Calculated properties

triclinic Ag3 Cd2 Cu1 Ge2 S2 Te6 [P1] | PBEsol | unit-cell volume (16 atoms): 445.1 Å³
cubic Al2 Y1 [Fd-3m] | r²SCAN | unit cell volume: 484.1 Å³ | number of atoms in the cell: 24
MgAl2GeN4 [I-42m] | WC | unit cell volume (16 atoms): 179.8 Å³ | volume per atom: 11.24 Å³
Y2Fe3 [Cmce] | r²SCAN | volume of the conventional unit cell: 380.8 Å³ | number of formula units Z: 4
orthorhombic Lu1 Ni5 P3 [Cmcm] | r²SCAN | conventional cell volume: 456.8 Å³ | number of atoms in the cell: 36
monoclinic As2 Ga2 In1 Sb1 [Cm] | LDA | cell volume: 307.6 Å³ | number of formula units Z: 2
orthorhombic As1 Nb1 O4 [Cmc21] | r²SCAN | unit cell volume (Z = 4): 314.1 Å³
orthorhombic Co1 In1 Ni1 Sb1 [Pmn21] | PBEsol | unit cell volume: 132.9 Å³ | number of formula units Z: 2
rhombohedral C3 O1 V6 [R3] | PET-OMAD-S (machine-learned potential) | unit cell volume (hexagonal axes): 296.9 Å³ | number of formula units Z: 3 | volume per atom: 9.896 Å³
orthorhombic In3 Li2 Pb1 Sn2 [Pmmm] | PET-MAD-S 1.6 (machine-learned potential) | unit cell volume: 194.0 Å³ | number of formula units Z: 1 | volume per atom: 24.25 Å³
cubic F1 K1 [Fm-3m] | PBEsol | volume of the conventional unit cell (Z = 4): 149.4 Å³
SrTi3O6 [R32] | MACE-MPA-0 (machine-learned potential) | cell volume (hexagonal axes, Z = 3): 346.7 Å³
orthorhombic Ge2 Hf1 O8 Ti1 [Imm2] | BEEF-vdW | unit cell volume: 260.0 Å³ | number of formula units Z: 2
tetragonal Ac5 In1 Te4 [I4/m] | r2SCAN+rVV10 | unit cell volume (20 atoms): 762.4 Å³
monoclinic As3 Ga2 In2 N1 [Cm] | PET-OMAD-S (machine-learned potential) | unit-cell volume: 348.4 Å³ | number of atoms in the cell: 16
orthorhombic C1 Na1 [Immm] | PBE | volume of the unit cell (Z = 4): 144.6 Å³